Simulation summary

[r2SCAN+rVV10] MnTiTe4 (P2/m, #10): ρ × λ (worst axis) = 51.4 ×10⁻¹⁶ Ω m², charge-current spin polarization Pj = 39 %
[r2SCAN + SOC] Ge2As2Se5 (P-3m1, #164), p-type conduction (remark: The undoped crystal's own electrons and holes change the coefficient by 10 μV/K or more up to 10¹⁹ per cm³ at 600 K and up to 10¹⁹ at 900 K, and the second set's often at heavier doping and lower temperature too. Those values hang on the gap, and on giving electrons and holes the same relaxation time. r2SCAN usually makes a gap too narrow. HSE06 gives these bands a gap of 0.70 eV): thermopower S with 1e+19 carriers/cm³ at 900 K = 196 μV/K, thermopower S with 1e+20 carriers/cm³ at 900 K = 308 μV/K, thermopower S with 1e+21 carriers/cm³ at 900 K = 132 μV/K